First-principles data

With r2SCAN, we obtain for Mg(HSeO3)2 [P21/c] (remark: without LO-TO splitting) a highest zone-center phonon frequency of 2949 cm-1.